Q: What does r²SCAN+U give for Li6CoO4 [P42/nmc]?
A: The heat capacity at constant volume (50 K) is 11 J/(mol K), the heat capacity at constant volume (100 K) is 52 J/(mol K), the heat capacity at constant volume (200 K) is 144 J/(mol K), the heat capacity at constant volume (298 K) is 198 J/(mol K), the heat capacity at constant volume (600 K) is 251 J/(mol K) and the heat capacity at constant volume (1000 K) is 265 J/(mol K).

Q: What does r2SCAN meta-GGA give for a-Cu61Si39 (at.%) (remark: a learned potential made the glass; some cells are partly ordered)?
A: The vibrational entropy at 300 K is 3.74 k_B per atom and the phonon zero-point energy is 37.3 meV per atom.